With DFT-r2SCAN, we obtain for hexagonal GdZnGa in P6₃/mmc, No. 194 a shear modulus of elasticity of 54.6 GPa and a Young's modulus of 132 GPa.
Calculations on monoclinic sodium manganese dioxide in Cm, No. 8 with r²SCAN+U yield a shear modulus of elasticity of 50.4 GPa and a Young's modulus of 130 GPa.
With DFT-r2SCAN, we obtain for tetragonal LuRhIn₅ in P4/mmm, No. 123 a shear modulus of elasticity of 36.1 GPa and a Young's modulus of 94 GPa.
Calculations on orthorhombic Mg₂Ni₅B₄ in Fmmm, No. 69 with DFT-r2SCAN yield a shear modulus of elasticity of 79 GPa and a Young's modulus of 205 GPa.
Calculations on tetragonal IrAuCd₂H₂ in P4/mmm, No. 123 with DFT-r2SCAN yield a shear modulus of elasticity of 27 GPa and a Young's modulus of 76 GPa.
Calculations on orthorhombic Mg₃Pd in Cmcm, No. 63 with DFT-PBE yield a shear modulus of elasticity of 18 GPa and a Young's modulus of 48 GPa.
Calculations on hexagonal TiPdGe in P6̄2m, No. 189 with DFT-r2SCAN yield a shear modulus of elasticity of 65.8 GPa and a Young's modulus of 174 GPa.
With r²SCAN+U, we obtain for monoclinic lithium nickel oxide in C2/m, No. 12 a shear modulus of elasticity of 83 GPa and a Young's modulus of 207 GPa.
With r²SCAN+rVV10, we obtain for RbBeP in Pmn21 a shear modulus of elasticity of 13 GPa and a Young's modulus of 35 GPa.
Calculations on TbInTa2O8 in P2 with DFT-r2SCAN yield a shear modulus of elasticity of 53.6 GPa and a Young's modulus of 144 GPa.
With DFT-r2SCAN, we obtain for LaCoRuSi2 in I-4m2 a shear modulus of elasticity of 83 GPa and a Young's modulus of 204 GPa.
Calculations on HgAu2SnSe4 in Pc with r²SCAN+rVV10 yield a shear modulus of elasticity of 8.3 GPa and a Young's modulus of 22.5 GPa.
Calculations on Zr4Ti3W5 in Amm2 with DFT-PBE yield a shear modulus of elasticity of 34 GPa and a Young's modulus of 94 GPa.
Calculations on cubic KNa₂Sb in Fm3̄m, No. 225 with DFT-r2SCAN yield a shear modulus of elasticity of 15.2 GPa and a Young's modulus of 37 GPa.
Calculations on orthorhombic NaLiZnBr₄ in Pna2₁, No. 33 with r²SCAN+rVV10 yield a shear modulus of elasticity of 3.9 GPa and a Young's modulus of 10.7 GPa.
With DFT-r2SCAN, we obtain for orthorhombic cobalt monogermanide in Pnma, No. 62 a shear modulus of elasticity of 99 GPa and a Young's modulus of 244 GPa.
Calculations on cubic strontium iodide in Fm3̄m, No. 225 with DFT-r2SCAN yield a shear modulus of elasticity of 8 GPa and a Young's modulus of 20 GPa.
Calculations on tetragonal Tl₂CdI₂Cl₂ in I4/mmm, No. 139 with DFT-r2SCAN yield a shear modulus of elasticity of 9 GPa and a Young's modulus of 24 GPa.
With r²SCAN+rVV10, we obtain for brannerite-type CdV2O6 in C2/m a shear modulus of elasticity of 50.3 GPa.
With DFT-r2SCAN, we obtain for hexagonal U₆Be₂Al in P6/mmm, No. 191 a shear modulus of elasticity of 157 GPa and a Young's modulus of 351 GPa.
Calculations on cubic WOsSi in F4̄3m, No. 216 with r²SCAN+rVV10 yield a shear modulus of elasticity of 97.1 GPa and a Young's modulus of 259 GPa.
With DFT-r2SCAN, we obtain for tetragonal LuScPtZn in P4/nmm, No. 129 a shear modulus of elasticity of 44 GPa and a Young's modulus of 117 GPa.
Calculations on NaF2 in P-1 with r²SCAN+rVV10 yield a shear modulus of elasticity of 13 GPa and a Young's modulus of 33.5 GPa.
With r²SCAN+rVV10, we obtain for orthorhombic lithium ozonide in Imm2, No. 44 a shear modulus of elasticity of 29.1 GPa and a Young's modulus of 72.7 GPa.